orthorhombic YLaTe6 in #38
functional: r2SCAN+rVV10
colour CIELAB (L*): 74
colour CIELAB (a*): 15
colour CIELAB (b*): 18
colour CIELAB (C*): 24

tetragonal Zn2IrMgBa in #123
functional: r²SCAN
colour CIELAB (L*): 64
colour CIELAB (a*): -3
colour CIELAB (b*): -4
colour CIELAB (C*): 5

orthorhombic Al2HfSi in #63
functional: r²SCAN
colour CIELAB (L*): 83
colour CIELAB (a*): 0.00
colour CIELAB (b*): 2
colour CIELAB (C*): 2

tetragonal RuCoLaB2 in #119
functional: r²SCAN
colour CIELAB (L*): 73
colour CIELAB (a*): -2
colour CIELAB (b*): 8
colour CIELAB (C*): 9